First-principles data

1. orthorhombic Zr₄HfSc₃ (Pmn2₁, no. 31): r²SCAN field gradient Vzz (Hf) 14.1 ×10²¹ V/m², field gradient's asymmetry (Hf) 0.30, quadrupole coupling size (Hf) 1146 MHz, highest NQR line (Hf) 243 MHz
2. cubic PtSbS (P2₁3, no. 198): r²SCAN elastic constant (C11) 167 GPa, elastic constant (C12) 79.8 GPa, elastic constant (C44) 35.4 GPa
3. tetragonal NbRb₂Br₄I₂ (I4/mmm, no. 139): PBEsol volume 34.5 Å³ per atom
4. triclinic C₂₆H₂₄CdF₂N₈O₁₀ (P1̄, no. 2): r²SCAN+rVV10 mean Bader basin volume (Cd) 14.7 Å³, mean Bader basin volume (C) 8.6 Å³, mean Bader basin volume (O) 17.5 Å³, mean Bader basin volume (N) 13.1 Å³, mean Bader basin volume (H) 4.6 Å³, mean Bader basin volume (F) 16.7 Å³
5. monoclinic ZnC₂H₆ (P2₁/c, no. 14): r²SCAN+rVV10 electron mass (at 11° from the normal to the bc plane) 0.46 m_e, electron mass (along b) 2.0 m_e, electron mass (at 11° from c) 2.4 m_e
6. Fr2LiCeI6 (Fm-3m): r²SCAN+U highest NQR line (I) 64.3 MHz
7. orthorhombic VTaSr₄O₈ (Cmmm, no. 65): r²SCAN+U shifted to the HSE06 gap refractive index at long wavelengths 1.99, electronic permittivity 3.94, refractive index at 589 nm 2.04, birefringence at long wavelengths 0.009, birefringence at 589 nm 0.022, Abbe number 25
8. LiThNS (P4/nmm): r²SCAN field gradient Vzz (S) -1.22 ×10²¹ V/m², field gradient's asymmetry (S) 0.00, quadrupole coupling size (S) 2.04 MHz, highest NQR line (S) 1.02 MHz
9. HfNbB2 (Amm2): r²SCAN density 10.03 g/cm³, energy above competing phases 8 meV/atom, cohesive energy 7.12 eV/atom, states at Fermi level 0.33 per eV per atom
10. tetragonal HgP₂ (P4₃2₁2, no. 96), P-site Se, site 8b at 0.02 0.02 0.63: r²SCAN with HSE06 band edges emission width at 300 K (hole capture at charge -1) 0.36 eV
11. NiPSe4 (C2/m): r²SCAN+rVV10 nearest neighbours (Ni–Se) 2.39 Å, nearest neighbours (P–Se) 2.42 Å
12. NaBaTiBiO6 (F-43m), -1% biaxial strain in the (001) plane: SCAN+rVV10 (remark: doubtful) mean electron mass 0.35 electron masses
13. monoclinic Mo₂P (P2₁/m, no. 11): r²SCAN field gradient Vzz (P) 1.13 ×10²¹ V/m², field gradient's asymmetry (P) 0.96
14. junction between InPSb (Sb fraction 0.125) and InAsP (P fraction 0.5625), (001) orientation, at the in-plane lattice constant of InP₀.₈₇₅Sb₀.₁₂₅: HSE06 + spin-orbit coupling electron barrier from the first layer into the second -0.101 eV, hole barrier from the first layer into the second 0.065 eV, calculated first layer's gap 0.915 eV, calculated second layer's gap 0.879 eV
15. La2CoRh (Amm2): r²SCAN nearest neighbours (Co–Rh) 2.65 Å, nearest neighbours (La–Rh) 2.94 Å, nearest neighbours (La–Co) 2.98 Å
16. triclinic C₂₀H₁₂FeN₈Pt (P1̄, no. 2): r²SCAN+rVV10 energy above hull 250 meV/atom, cohesive energy 5.43 eV/atom, density 2.25 g/cm³, formation energy with spin-orbit coupling 0.083 eV/atom
17. hexagonal Co₈YLaB₂ (P6/mmm, no. 191): r²SCAN net moment 0.71 μB per atom
18. Nb3MoMn2 (P4/mmm): r²SCAN bulk modulus 139 GPa
19. Sc6RhPd5 (Cmmm): r²SCAN energy of formation -0.93 eV per atom
20. monoclinic Te₂BiAsCl₂ (Cm, no. 8): r²SCAN+D3(BJ) energy of formation -0.55 eV per atom
21. 2H-SiC (P6₃mc, no. 186): DD-RSH-CAM calculated excess of the least direct gap over the band gap by DD-RSH-CAM 1.85 eV
22. Ca2BiO2(AsO4) (Cmc21): r²SCAN (remark: signs depend on the cell's orientation) piezoelectric strain coefficient (d15) -1.8 pC/N, piezoelectric strain coefficient (d24) -5.2 pC/N, piezoelectric strain coefficient (d31) -0.1 pC/N, piezoelectric strain coefficient (d32) 7.1 pC/N, piezoelectric strain coefficient (d33) -2.4 pC/N
23. tetragonal AgPt₂Pd₃(100) surface (P4/mmm, no. 123), top layer half a layer of Pd, then Pt₂Ag: r²SCAN work function 4.82 eV
24. orthorhombic ordered GeSe₀.₅S₀.₅ (Pmc2₁, no. 26), negative charge carriers (e⁻): HSE06 + spin-orbit coupling Seebeck coefficient at 900 K (doping 1e+18 per cm³) -708 μV/K, Seebeck coefficient at 900 K (doping 1e+19 per cm³) -510 μV/K, Seebeck coefficient at 900 K (doping 1e+20 per cm³) -314 μV/K, Seebeck coefficient at 900 K (doping 1e+21 per cm³) -134 μV/K
25. tetragonal AlZnPtIr (P4mm, no. 99): r²SCAN states at the Fermi level 0.19 per eV per atom
26. YAg3Cl6 (R-3): r²SCAN+rVV10 electrons per atom (filled shells, Ag 4d) 9.9, band centre from the valence band top (filled shells, Ag 4d) -1.57 eV, electrons per atom (filled shells, Y 4d) 1.6, electrons per atom (filled shells, Cl 3p) 5.5, band centre from the valence band top (filled shells, Cl 3p) -2.72 eV
27. monoclinic Ag₂TeO₃ (P2₁/c, no. 14), gap: own, wavelength: 365, pitch: 164, height: 292: r²SCAN, with independent particles film's refractive index n at 365 nm 2.88, film's extinction coefficient k at 365 nm 0.86
28. CaHOF (R3m), +0.8% biaxial strain in the (0001) plane: vdW-DF3-opt2 energy relative to the unstrained cell 0.606 meV/atom, mean in-plane stress, positive in tension 0.998 GPa
29. Sr2SnMoO6 (P21/c), (010) surface, ending in half a plane of O over half a plane of O and Sr2SnMoO2: r²SCAN surface energy 0.38 J/m²
30. orthorhombic DySeO₃Cl (Pnma, no. 62): r²SCAN nearest neighbours (Se–O) 1.67 Å, nearest neighbours (Dy–O) 2.20 Å, nearest neighbours (Dy–Cl) 2.72 Å
31. tetragonal Rh₄ZrCa₃ (P4/mmm, no. 123): r²SCAN absorption of a small sphere in water (400 to 700 nm) 26 μm²/μm³, absorption of a small sphere in water (700 to 1350 nm) 5.9 μm²/μm³
32. monoclinic NbBaF₆ (C2/m, no. 12): r²SCAN mean spins with what they induce (Nb) 1 μB